r2SCAN meta-GGA predicts that Au₈Zn₂Al₃ (Cmmm, #65) has a bare conduction-electron plasma energy Ep of 6.83 eV, a smallest principal value of unscreened ħω_p of 6.17 eV, a localized surface plasmon resonance quality factor −ε1/ε2 at 633 nm of 1.7, a fraction of incident sunlight absorbed by an opaque specimen of 18 %, a T_vis of a 10 nm film of 27 % and a spectral width of the indefinite-permittivity range of 0.00 eV.